Calculated properties

hybrid DFT (HSE06) predicts that AlVO4 (F-43m) (remark: without LO-TO splitting) has a highest optical phonon frequency at Γ of 1079 cm-1.